Computed values

Q: What does r2SCAN+rVV10 give for a film of Pnma sodium pentasulfide (001) on Pnna GeAsSe (001)?
A: The ideal work of separation is 0.20 J m⁻², the shortest distance across the interface is 3.02 Å and the interface dipole is -0.10 eV.

Task: estimate the r2SCAN+rVV10 result for a film of I4/mmm Ca4Bi2O (001) on I4/mmm Ba4As2O (001).
Answer: ideal work of separation 0.50 J m⁻², shortest distance across the interface 3.08 Å and interface dipole 1.84 eV

Task: estimate the r2SCAN+rVV10 result for a film of C2/c strontium dialuminate (001) on Cmce phosphorus (010).
Answer: ideal work of separation 0.293 J m⁻²

Task: estimate the r2SCAN+rVV10 result for Fd-3m SrPd2(100) on Fm-3m NaBr(100) (remark: this method failed a lab check: work of separation).
Answer: ideal work of separation 0.52 J m⁻²

Task: estimate the r2SCAN+rVV10 result for a film of P4_2/mnm nickel fluoride (101) on P2_12_12 As2SO6 (001).
Answer: ideal work of separation 0.582 J m⁻², shortest distance across the interface 2.09 Å and interface dipole 0.844 eV

Q: What does r2SCAN+rVV10 give for the niobium nitride (001)/silver (001) interface?
A: The ideal work of separation is 1.57 J m⁻², the metal–substrate work of adhesion Wa (not exceeding 2σ_metal) is 1.57 J m⁻², the Young–Dupré contact angle is 78 deg and the film–substrate separation is 2.42 Å.

Task: estimate the r2SCAN+rVV10 result for a film of Fd-3m germanium (110) on Pbam Bi2Al4O9 (100).
Answer: ideal work of separation 1.13 J m⁻², shortest distance across the interface 1.84 Å and interface dipole 1.76 eV

Task: estimate the r2SCAN+rVV10 result for a film of P6_3/mmc tantalum disulfide (0001) on Pnma strontium carbonate (100) (remark: this method failed a lab check: work of separation).
Answer: ideal work of separation 0.299 J m⁻²